Simulation summary

formula; space group; theory; unit cell volume [Å³]; number of atoms in the cell; volume per atom [Å³]
lead(II) zirconate; Amm2; r²SCAN; 146.9; 10; 14.69